Compound	Space group	Case	Theory	Remark	Result
Ti5NbGa4	P4/mmm, no. 123	-	r²SCAN	-	nearest neighbours (Ti–Ga) 2.74 Å; nearest neighbours (Ti–Nb) 2.82 Å
C2H2Cs2N10	P212121, no. 19	-	r2SCAN+rVV10	-	electron mass (along c) 4.3 m_e; electron mass (along a) 7.1 m_e; electron mass (along b) 11 m_e
Na2Ga2GeO6	C2/m, no. 12	antisite Na on the Ga sublattice (Na_Ga)	r2SCAN with HSE06 band edges	further charges may be stable	emission width at 300 K (electron capture at charge -1) 0.69 eV
Sn2B3N3F4	P1, no. 1	-	HSE	-	calculated least direct gap 5.10 eV; calculated band gap with spin-orbit coupling 4.67 eV; density 3.43 g/cm³; energy above competing phases 44 meV/atom
C3H5LiO4	P21/c	-	r2SCAN+rVV10	-	field gradient Vzz (Li) 0.139 ×10²¹ V/m²; field gradient's asymmetry (Li) 0.23; quadrupole coupling size (Li) 0.135 MHz; highest NQR line (Li) 0.068 MHz
Mg3Pd4In2	P-3m1, no. 164	on the lattice of Mg3Pd4Al2	r2SCAN+SOC	-	density of states within about 0.2 eV of the Fermi level 0.317 states/eV per atom
Mn3SbTe3	P63/m, no. 176	-	r2SCAN+rVV10	-	plasma frequency 1.34 eV; rms Fermi velocity 2.22 ×10⁵ m/s; resistivity times mean free path 70.6 ×10⁻¹⁶ Ω m²; lowest plasma frequency 0.92 eV; highest plasma frequency 1.93 eV; resistivity times mean free path along best axis 38.4 ×10⁻¹⁶ Ω m²
Sr4V2O4(Se2O5)(SeO3)4	Fdd2, no. 43	-	rev-vdW-DF2	-	formation energy -1.9 eV/atom
Sm3MnAlS7	P63	-	r²SCAN	-	rms displacement at 298 K (S, c) 0.090 Å; rms displacement at 298 K (S, perpendicular to c) 0.089 Å
MnFe14Ga	Cmmm	(110) surface, ending in 4 Fe over MnFe3	r²SCAN	-	work function 4.0 eV
HfIn2Ga	I4/mmm, no. 139	-	r²SCAN	-	volume 20 Å³/atom
Ir2RhNi	I-4m2	-	GGA-PBEsol	-	bulk modulus 328 GPa